Calculated properties

compound; space group; theory; result
SiZrO4; Pmmn, No. 59; LDA; volume of the unit cell (Z = 2) 118.0 Å³
In3AlP2As2; Cmm2; HSE06; "volume of the unit cell 408.1 Å³; number of atoms in the cell 16"
AlBP2; P-3m1, No. 164; PBE+D4; "volume of the unit cell 121.6 Å³; number of atoms in the cell 8"
MoTaC2; R3m, No. 160; r2SCAN; "volume of the unit cell (hexagonal axes) 160.0 Å³; number of formula units Z 3"
NaIrS2; R-3m, No. 166; optB88-vdW; "volume of the unit cell (hexagonal axes) 217.0 Å³; number of atoms in the cell 12"
La2Lu4CuAg; I4mm, No. 107; PET-OMat-S (machine-learned potential); volume of the unit cell (Z = 2) 444.1 Å³
LaNiF7; P21; r2SCAN+U; volume of the unit cell (Z = 2) 253.4 Å³
Cr3O5; C2/c, No. 15; PBE; "volume of the unit cell (Z = 4) 318.1 Å³; volume per atom 9.940 Å³"
SnSi3Ge4; Cc, No. 9; r2SCAN; "volume of the unit cell 734.1 Å³; number of formula units Z 4; volume per atom 22.94 Å³"
TaWMoP3; P-6m2, No. 187; PBEsol; "volume of the unit cell (12 atoms) 175.1 Å³; volume per atom 14.59 Å³"
alpha-gallium nitride; -; WC; "volume of the unit cell 47.32 Å³; number of atoms in the cell 4"
Ni25Si9; P-3, No. 147; r2SCAN; volume of the unit cell (34 atoms) 361.8 Å³